| crystal | symmetry | method | volume of the unit cell (Z = 2) [Å³] |
|---|---|---|---|
| Fr4NaCd3F12 | Im-3m, #229 | r²SCAN | 736.8 |